{"formula": "monoclinic SrBiO3", "case": "mobile electrons", "xc": "r2SCAN + SOC", "remark": "The undoped crystal's own electrons and holes change the coefficient by 10 μV/K or more up to 10¹⁸ per cm³ at 600 K and up to 10¹⁹ at 900 K, and the second set's often at heavier doping and lower temperature too. Those values hang on the gap, and on giving electrons and holes the same relaxation time. r2SCAN usually makes a gap too narrow. HSE06 gives these bands a gap of 1.06 eV", "thermoelectric power (TEP) at 900 K with doping of 1e+18 per cubic centimetre [μV/K]": -186, "thermoelectric power (TEP) at 900 K with doping of 1e+19 per cubic centimetre [μV/K]": -333, "thermoelectric power (TEP) at 900 K with doping of 1e+20 per cubic centimetre [μV/K]": -216, "thermoelectric power (TEP) at 900 K with doping of 1e+21 per cubic centimetre [μV/K]": -97}